Simulation summary

## 1T-zirconium disulphide in No. 164
rev-vdW-DF2 results
remark: doubtful: two programs disagree under rev-vdW-DF2
unit-cell volume (Z = 1): 67.15 Å³

## Li3Fe4As3P in P4mm
r²SCAN results
unit-cell volume: 178.0 Å³
number of formula units Z: 1
volume per atom: 16.18 Å³

## tetragonal SnCd4SiO8 in No. 82
r²SCAN results
unit-cell volume: 411.0 Å³
number of atoms in the cell: 28
volume per atom: 14.68 Å³

## TaO2Br in P4/mmm
SevenNet-l3i5 (machine-learned potential) results
unit-cell volume: 81.01 Å³
number of formula units Z: 1

## SrAg2ZrS4 in Cmm2
GGA-PBE results
unit-cell volume (16 atoms): 362.1 Å³

## orthorhombic cobalt silicide Co4Si3 in No. 62
r²SCAN results
unit-cell volume (28 atoms): 292.3 Å³

## trigonal Al6PAs2Sb3 in No. 156
LDA results
unit-cell volume (12 atoms): 298.5 Å³

## tetragonal Nb-Mn-Co-Bi compound NbMn2Co4Bi4 in No. 123
r²SCAN results
unit-cell volume: 223.0 Å³
number of atoms in the cell: 11

## orthorhombic AgAu4SbSn2 in No. 25
GGA-PBEsol results
unit-cell volume: 167.8 Å³
number of formula units Z: 1

## monoclinic Ba3GeI2 in No. 12
HSE results
unit-cell volume: 1082 Å³
number of formula units Z: 4

## orthorhombic barium magnesium silicide BaMgSi in No. 62
r²SCAN+rVV10 results
unit-cell volume (12 atoms): 329.0 Å³

## orthorhombic Pb2Hg2Te3Se in No. 42
r²SCAN results
unit-cell volume: 1267 Å³
number of atoms in the cell: 32

## tetragonal lead zirconate titanate 50/50 in No. 123
GGA-PBEsol results
unit-cell volume (10 atoms): 131.7 Å³

## tetragonal Lu-V-Al compound Lu2VAl8 in No. 123
GGA-PBE results
unit-cell volume: 201.6 Å³
number of atoms in the cell: 11
volume per atom: 18.33 Å³

## trigonal Ir3Al3Bi4La2O18 in No. 147
r²SCAN results
unit-cell volume (Z = 1): 350.4 Å³
volume per atom: 11.68 Å³

## tetragonal LiAg2SbTe4 in No. 121
rMS-RPBEl results
unit-cell volume (16 atoms): 542.0 Å³
volume per atom: 33.87 Å³